{"compound": "Cs4TlNp3O12", "space_group": "I4/mmm", "system": "237Np Mössbauer spectrum", "method": "r2SCAN", "mean isomer shift against NpAl2 [mm/s]": -60}